DFT results

Q: What does DFT (r2SCAN) give for Cs2NaTaS4 (C2/c, no. 15)?
A: The volume of the conventional unit cell is 1158 Å³ and the number of atoms in the cell is 32.

Task: estimate the rVV10 result for alpha-PbAlO(BO3).
Answer: volume of the conventional unit cell (Z = 4) 330.1 Å³

Task: estimate the rev-vdW-DF2 result for Sc4SeS2 (R-3m, no. 166).
Answer: volume of the conventional unit cell (hexagonal axes) 409.8 Å³ and number of formula units Z 3

Q: What does DFT (r2SCAN) give for Li6BN2H3 (I4/mmm, no. 139)?
A: The volume of the conventional unit cell (24 atoms) is 238.6 Å³.

Q: What does DFT (PBEsol) give for Hf2MoSb (P4/mmm, no. 123)?
A: The volume of the conventional unit cell is 77.24 Å³ and the number of atoms in the cell is 4.

Q: What does DFT (r2SCAN) give for MgBeS2 (I-42d, no. 122)?
A: The volume of the conventional unit cell is 290.4 Å³ and the number of atoms in the cell is 16.

Q: What does GAM give for LaPt2Ge2 (I4/mmm, no. 139)?
A: The volume of the conventional unit cell (10 atoms) is 201.2 Å³.

Q: What does HSEsol give for Ca4TiN4 (P-1, no. 2)?
A: The volume of the conventional unit cell (Z = 2) is 274.7 Å³.

Q: What does DFT (r2SCAN) give for Ga4P2AsSb (I-4)?
A: The volume of the conventional unit cell is 364.3 Å³ and the number of formula units Z is 2.

Q: What does DFT (PBEsol) give for BaSrZrSnO6 (F-43m, no. 216)?
A: The volume of the conventional unit cell is 564.0 Å³ and the number of atoms in the cell is 40.

Task: estimate the r2SCAN+rVV10 result for La2SeS2 (Cmc21).
Answer: volume of the conventional unit cell (20 atoms) 517.0 Å³

Task: estimate the r2SCAN+U result for Sr3Ni2CmO8 (Amm2, no. 38).
Answer: volume of the conventional unit cell (28 atoms) 353.4 Å³

Task: estimate the DFT (r2SCAN) result for MgRu2O5 (C2/m, no. 12).
Answer: volume of the conventional unit cell 1678 Å³ and number of atoms in the cell 160

Q: What does vdW-DF-cx give for ZrTe2 (P-3m1, no. 164)?
A: The volume of the conventional unit cell is 86.55 Å³, the number of atoms in the cell is 3 and the volume per atom is 28.85 Å³.

Q: What does DFT (PBEsol) give for MnTiO3 (Pnma) (remark: not the ground state)?
A: The volume of the conventional unit cell (Z = 4) is 201.9 Å³.

Q: What does hybrid DFT (HSE06) give for Mg3MoN4 (Pmn21, no. 31)?
A: The volume of the conventional unit cell (Z = 2) is 203.5 Å³.

Task: estimate the DFT (r2SCAN) result for CoFeF7 (P-1, no. 2).
Answer: volume of the conventional unit cell 220.9 Å³ and number of atoms in the cell 18

Task: estimate the DFT (PBEsol) result for CdLa2N2 (I4/mmm, no. 139).
Answer: volume of the conventional unit cell (Z = 2) 188.6 Å³ and volume per atom 18.86 Å³

Q: What does PET-OMat-S (machine-learned potential) give for Ta3Mo3N4 (P4mm)?
A: The volume of the conventional unit cell (Z = 1) is 117.7 Å³.

Q: What does DFT (PBEsol) give for rock-salt LaN (Fm-3m)?
A: The volume of the conventional unit cell is 144.0 Å³ and the number of atoms in the cell is 8.

Q: What does DFT (LDA) give for Pb2TiSnO6 (P4/mmm)?
A: The volume of the conventional unit cell (10 atoms) is 125.0 Å³.

Q: What does DFT (PBEsol) give for CoIrPt4Al8 (C2/m, no. 12)?
A: The volume of the conventional unit cell (Z = 2) is 414.5 Å³.

Task: estimate the PET-OMat-S (machine-learned potential) result for CaAu2Ge2 (Fmmm, no. 69).
Answer: volume of the conventional unit cell 424.2 Å³ and number of atoms in the cell 20

Q: What does DFT (r2SCAN) give for SrLa3V4O12 (Pm, no. 6)?
A: The volume of the conventional unit cell (20 atoms) is 236.4 Å³ and the volume per atom is 11.82 Å³.